{"formula": "Ir2ZnSi2", "sg": "P-3m1, trigonal", "xc": "PBE", "conventional cell volume (5 atoms) [Å³]": 76.17}
{"formula": "Ag2ZnSiS2TeSe", "sg": "Cm, monoclinic", "xc": "r²SCAN+SOC", "conventional cell volume (Z = 2) [Å³]": 378.7}
{"formula": "La2ZnPtO6", "sg": "C2/m", "xc": "PBEsol", "conventional cell volume [Å³]": 247.7, "number of formula units Z": 2, "volume per atom [Å³]": 12.38}
{"formula": "Hf2ZrC3", "sg": "P21/m, monoclinic", "xc": "PBEsol", "conventional cell volume [Å³]": 148.6, "number of formula units Z": 2}
{"formula": "Pb3GeO5", "sg": "P-43m, cubic", "xc": "rSCAN", "conventional cell volume (9 atoms) [Å³]": 153.0}
{"formula": "Ca2Pd3CuGa4", "sg": "P-4m2, tetragonal", "xc": "r²SCAN", "conventional cell volume (Z = 1) [Å³]": 186.0, "volume per atom [Å³]": 18.60}
{"formula": "Ba2SrAl2SnO9", "sg": "P-3m1", "xc": "r²SCAN", "conventional cell volume (15 atoms) [Å³]": 185.8}
{"formula": "TlIn3H4Te4", "sg": "P1, triclinic", "xc": "r²SCAN+D3(BJ)", "conventional cell volume (12 atoms) [Å³]": 349.6}